{"formula": "Ca4Pd3Ga", "sg": "Pmm2", "xc": "r²SCAN", "mean Bader charge (Ca) [e]": 1.35, "mean Bader charge (Pd) [e]": -1.49, "mean Bader charge (Ga) [e]": -0.91}
{"formula": "CeAc2CrO6", "sg": "Fm-3m", "xc": "r2SCAN+U", "mean Bader charge (Ce) [e]": 1.98, "mean Bader charge (Cr) [e]": 1.87, "mean Bader charge (Ac) [e]": 2.24, "mean Bader charge (O) [e]": -1.39}
{"formula": "Pt3Ni", "sg": "No. 59", "xc": "r²SCAN", "mean Bader charge (Ni) [e]": 0.53, "mean Bader charge (Pt) [e]": -0.18}
{"formula": "Hg2Cl5", "sg": "No. 15", "xc": "r2SCAN+rVV10", "mean Bader charge (Hg) [e]": 0.87, "mean Bader charge (Cl) [e]": -0.35}
{"formula": "ordered Sr0.5Ca0.5As", "sg": "No. 189", "xc": "r2SCAN+rVV10", "mean Bader charge (Sr) [e]": 1.41, "mean Bader charge (Ca) [e]": 1.42, "mean Bader charge (As) [e]": -1.41}
{"formula": "Ir4PuB4", "sg": "No. 86", "xc": "r²SCAN", "mean Bader charge (Pu) [e]": 1.62, "mean Bader charge (Ir) [e]": -0.57, "mean Bader charge (B) [e]": 0.17}
{"formula": "Zn2Au", "sg": "No. 63", "xc": "r²SCAN", "mean Bader charge (Au) [e]": -0.79, "mean Bader charge (Zn) [e]": 0.39}
{"formula": "BaCa2MgSe4", "sg": "Cmcm", "xc": "r2SCAN+rVV10", "mean Bader charge (Ba) [e]": 1.47, "mean Bader charge (Ca) [e]": 1.50, "mean Bader charge (Mg) [e]": 1.64, "mean Bader charge (Se) [e]": -1.53}
{"formula": "Ir9TiZr2", "sg": "No. 123", "xc": "r²SCAN", "mean Bader charge (Zr) [e]": 1.85, "mean Bader charge (Ti) [e]": 1.64, "mean Bader charge (Ir) [e]": -0.59}
{"formula": "Ru2VZr", "sg": "No. 225", "xc": "r²SCAN", "mean Bader charge (Zr) [e]": 1.57, "mean Bader charge (V) [e]": 1.03, "mean Bader charge (Ru) [e]": -1.30}
{"formula": "AgPdBa2Sb2", "sg": "No. 187", "xc": "r2SCAN+rVV10", "mean Bader charge (Ba) [e]": 1.33, "mean Bader charge (Pd) [e]": -0.71, "mean Bader charge (Ag) [e]": -0.38, "mean Bader charge (Sb) [e]": -0.79}
{"formula": "phenakite-type GaLiSiO4", "xc": "r²SCAN", "mean Bader charge (Li) [e]": 0.90, "mean Bader charge (Ga) [e]": 2.00, "mean Bader charge (Si) [e]": 3.32, "mean Bader charge (O) [e]": -1.56}
{"formula": "Y5CuPb3", "sg": "P63/mcm", "xc": "r²SCAN", "mean Bader charge (Y) [e]": 1.51, "mean Bader charge (Cu) [e]": -1.33, "mean Bader charge (Pb) [e]": -2.08}
{"formula": "Ca2Ag6Al3", "sg": "R-3c", "xc": "r²SCAN", "mean Bader charge (Ca) [e]": 1.45, "mean Bader charge (Ag) [e]": -0.99, "mean Bader charge (Al) [e]": 1.02}
{"formula": "Pt4NiLa2As3", "sg": "No. 115", "xc": "r²SCAN", "mean Bader charge (La) [e]": 1.66, "mean Bader charge (Ni) [e]": 0.11, "mean Bader charge (Pt) [e]": -0.79, "mean Bader charge (As) [e]": -0.09}
{"formula": "PdRaF4", "sg": "No. 36", "xc": "r²SCAN", "mean Bader charge (Ra) [e]": 1.78, "mean Bader charge (Pd) [e]": 1.27, "mean Bader charge (F) [e]": -0.76}